compound  symmetry  system  theory  result
RhSi/BP (001) metal-semiconductor junction  -  -  DFT (r2SCAN)  interface energy 1.33 J/m^2
C₁₃H₁₃N₃O₆  No. 2  -  r2SCAN+SOC  SOC-induced valence-band spin splitting 0.00 meV; valence-band linear Rashba/Dresselhaus spin-splitting coefficient 0.00 eV Å; SOC-induced conduction-band spin splitting 0.00 meV; conduction-band spin-splitting coefficient α 0.00 eV Å
TiTaNi  Fmmm  -  DFT (r2SCAN)  free-carrier plasma energy without interband screening 3.44 eV; smallest principal Drude plasma energy ħω_p 3.28 eV; lowest-energy plasmon 10.12 eV; LSPR quality factor −ε′/ε″ (λ = 633 nm) 0.27; solar-weighted absorptance of an optically thick sample 36 %; luminous transmittance of a 10 nm thick film 19 %
PdSe₂  No. 60  -  DFT (r2SCAN)  ε″ (interband, 3 eV) 8.4; ε″ (interband, 5 eV) 4.9
Co₃Ga  No. 221  ε_biax = +1% in the (001) plane  WC  orbital magnetic moment μ_L of the most magnetic species 0.098 μB
Sc7BCl12  R3  (11-20) surface, ending in Cl over Cl and Cl and, on the other side, ending in Cl over Cl, Cl and Sc  DFT (r2SCAN)  surface energy γ̄ (mean of top and bottom surfaces) 0.20 J/m^2; mean tensile surface stress τ (in-plane average) 0.0 N/m
LiLa2TaO6  P21/c  electrons  r2SCAN+SOC  maximum S²σ/τ at 300 K 9.6 ×10¹⁰ W/(m K² s); maximum S²σ/τ at 600 K 15 ×10¹⁰ W/(m K² s); maximum S²σ/τ at 900 K 16 ×10¹⁰ W/(m K² s)
NiPt₃Cu₂  No. 123  -  DFT (r2SCAN)  bulk modulus B_0 219 GPa
rhombohedral perovskite CsGeCl₃  -  -  HSE06+D3  formation enthalpy -1.55 eV/atom
Y₃Ga₅S₁₂  No. 230  -  DFT (r2SCAN)  shortest Ga–S bond length 2.27 Å; shortest Y–S bond length 2.86 Å
LaRu₂SbN  No. 63  -  DFT (r2SCAN)  reflectivity (450 nm) 48 %; reflectivity (550 nm) 49 %; reflectivity (633 nm) 51 %; reflectivity (650 nm) 50 %
LaPdGa₂  No. 63  -  DFT (r2SCAN)  average volume per atom 21.3 A^3/atom
Sr₃Ga₃Al₂  No. 11  -  DFT-PBEsol  lattice parameter along the a axis 4.617 Å; lattice parameter b 15.37 Å; length of lattice vector c 6.075 Å
L-Mg₂NF(100) surface  -  Mg₂NF termination above Mg₂NF, from the bulk band edges  hybrid DFT (HSE06)  VBM depth below vacuum 4.76 eV
Y₂S  No. 129  -  r2SCAN+rVV10  ρ × λ (worst axis) 191 ×10⁻¹⁶ Ω m²
Zn₃AsBr₃  No. 6  -  DFT (r2SCAN)  lowest optical-branch frequency at the BZ center (negative for an imaginary mode) 41.87 cm^-1; relative permittivity ε_r (electronic contribution, averaged over directions) 4.696; polarization-averaged long-wavelength refractive index 2.167